First-principles data

Task: estimate the r²SCAN+rVV10 result for orthorhombic ThNbC₂(103) surface [Pnma].
Answer: E_vac − EF 3.07 eV

Q: What does r²SCAN+rVV10 give for monoclinic LaAs₂(102) surface [P2₁/c] (terminated by LaAs₂ over LaAs₂)?
A: The E_vac − EF is 3.30 eV.

Q: What does r2SCAN meta-GGA give for monoclinic SrY₂RhO₆(001) surface [P2₁/c] (terminated by O over O and SrRh)?
A: The E_vac − EF is 3.75 eV.

Task: estimate the r2SCAN meta-GGA result for monoclinic Ti₂CuSi₂(311) surface [C2/m].
Answer: E_vac − EF 4.19 eV

Q: What does r2SCAN meta-GGA give for tetragonal ZrCu₂Si₂(103) surface [I4/mmm]?
A: The E_vac − EF is 4.43 eV.

Q: What does r2SCAN meta-GGA give for the (001) surface of Mg6Ni [P-1] (no spin)?
A: The E_vac − EF is 3.66 eV.

Q: What does r2SCAN meta-GGA give for rhombohedral PrPaC₂(10-14) surface [R-3m]?
A: The E_vac − EF is 2.82 eV.

Task: estimate the r2SCAN meta-GGA result for monoclinic Co₆Al₁₉(010) surface [C2/m] (no spin).
Answer: E_vac − EF 4.37 eV

Task: estimate the r2SCAN meta-GGA result for the (0001) surface of Fe4CoNi2 [R-3m].
Answer: E_vac − EF 3.79 eV

Q: What does DFT (PBEsol) give for trigonal La₆Ir₂Pt(0001) surface [P-31m]?
A: The E_vac − EF is 3.21 eV.

Task: estimate the rev-vdW-DF2 result for W substituting for Ta in a sheet of TaMoS2Te2 (1 in 6) (remark: doubtful).
Answer: E_vac − EF 4.95 eV

Task: estimate the DFT (PBEsol) result for orthorhombic CoPt₃Cu₂(110) surface [Pmm2] (8.7 Å film).
Answer: E_vac − EF 5.40 eV

Task: estimate the r²SCAN+rVV10 result for cubic InTe(210) surface [Pm-3m] (terminated by half a plane of Te over In).
Answer: E_vac − EF 5.01 eV

Task: estimate the r2SCAN meta-GGA result for the (001) surface of Hf2NiC [Cmcm] (8.4 Å film).
Answer: E_vac − EF 3.64 eV

Task: estimate the r2SCAN meta-GGA result for the (100) surface of PdAsS [P213].
Answer: E_vac − EF 5.11 eV

Task: estimate the r2SCAN meta-GGA result for the (311) surface of Th3GeSi [Cmmm].
Answer: E_vac − EF 3.16 eV

Q: What does r2SCAN meta-GGA give for hexagonal Nb₂BAs(11-20) surface [P6₃/mmc] (5.0 Å film)?
A: The E_vac − EF is 4.18 eV.

Q: What does r2SCAN meta-GGA give for tetragonal SrMgZnGe₂(103) surface [I-4m2] (terminated by Zn over Ge)?
A: The E_vac − EF is 3.79 eV.

Task: estimate the r²SCAN+rVV10 result for tetragonal TiNi₄Al₅(110) surface [P4/mmm] (6.0 Å film).
Answer: E_vac − EF 4.63 eV

Q: What does DFT-LDA give for a film, in (010) orientation, of Rb₂NiS₂ (about 11 Å thick (on the ordered crystal's own axes))?
A: The E_vac − EF is 3.52 eV.

Q: What does r2SCAN meta-GGA give for hcp Er(10-10) surface (terminated by Er over Er)?
A: The E_vac − EF is 3.36 eV.
In the lab, Er (P63/mmc) shows a work function of 3.2 eV.

Q: What does r2SCAN meta-GGA give for tetragonal Mg₅Zn(001) surface [P4/mmm] (terminated by Mg over Mg, Mg and Zn)?
A: The E_vac − EF is 3.68 eV.

Task: estimate the r2SCAN meta-GGA result for tetragonal BaMg₄Si₃(113) surface [P4/mmm].
Answer: E_vac − EF 3.51 eV

Task: estimate the r2SCAN meta-GGA result for the (101) surface of ScZrTi2As2 [I4mm] (ending in As over Ti, As and Zr).
Answer: E_vac − EF 4.27 eV

Task: estimate the HSE06 hybrid DFT result for tetragonal NiAu₄Cu₅(110) surface [P4/mmm] (6.2 Å film).
Answer: E_vac − EF 4.79 eV

Task: estimate the r2SCAN meta-GGA result for cubic UAl₂(110) surface [Fd-3m] (terminated by UAl over Al).
Answer: E_vac − EF 3.51 eV

Task: estimate the r2SCAN meta-GGA result for the (100) surface of WRu3 [Pmmn] (ending in WRu3 over WRu3).
Answer: E_vac − EF 4.65 eV

Task: estimate the r2SCAN meta-GGA result for hexagonal La₆NiGa₂(10-10) surface [P-62m] (terminated by La over Ga).
Answer: E_vac − EF 2.75 eV

Task: estimate the r2SCAN meta-GGA result for α-Nb₂C(011) surface [Pnma].
Answer: E_vac − EF 3.81 eV

Task: estimate the r2SCAN meta-GGA result for the (101) surface of Mg3Pd4Ga [I4/mmm] (ending in half a plane of Pd over Mg, Pd and Mg).
Answer: E_vac − EF 3.98 eV

Q: What does r2SCAN meta-GGA give for the (11-23) surface of Zr3O [R-3c] (ending in O over 3 Zr)?
A: The E_vac − EF is 3.61 eV.

Task: estimate the r2SCAN meta-GGA result for tetragonal Al₂SiO(110) surface [I-42d] (terminated by Al over SiO).
Answer: E_vac − EF 4.45 eV